crystal & symmetry & system & method & computed widest band gap in the vicinity of the Fermi level [eV] & computed gap between the highest occupied and lowest unoccupied levels [eV] \\
\hline
Al7P2As5 & Cm & neutral Al vacancy (site 5 of 7), 42-atom cell & HSE06 hybrid DFT & 1.747 & 0.000 \\